1. EuSb2O4I (P4/mmm): PBEsol+U+SOC (remark: other calculations of this phase find no net moment) net magnetic moment 5.96 μB per formula unit
2. tetragonal NiPt₂Co (#123): LDA (VWN) total spin moment 3.38 μB per formula unit
3. tetragonal CuCd₂InSe₄ (#121): r2SCAN+rVV10 total magnetic moment 0.00 μB per formula unit
4. cubic Nb₆Mo₂C₇ (#212): r²SCAN magnetic moment 0.00 μB per formula unit
5. γ′-AlCo₃: LDA magnetic moment 3.68 μB per formula unit
6. monoclinic ScZr₂C₃ (#12): r²SCAN magnetic moment 0.00 μB/formula unit
7. LiCuZnSi (F-43m): PBE total spin moment per formula unit 0.00 μB
8. cubic perovskite BaNbO₃: r2SCAN+rVV10 total magnetic moment 0.00 μB per formula unit
9. trigonal NbReS₃Se (#156): LDA (VWN) net moment per formula unit 0.10 μB
10. orthorhombic CdAs (#61): r²SCAN magnetic moment 0.00 μB/formula unit
11. MgBe4CN2 (R-3m): r²SCAN M_tot per f.u. 0.00 μB
12. rock-salt ScSe (Fm-3m): PBE magnetic moment 0.00 μB per formula unit
13. vysotskite (palladium sulfide) (#84): HSE06 total spin moment 0.00 μB/formula unit
14. tetragonal sodium thioarsenate (#114): PBEsol magnetic moment per formula unit 0.00 μB
15. orthorhombic tungsten ditelluride: r²SCAN net magnetic moment 0.00 μB/formula unit
16. monoclinic Cu₂B₂SeS₃ (#5): r2SCAN+rVV10 magnetic moment per formula unit 0.00 μB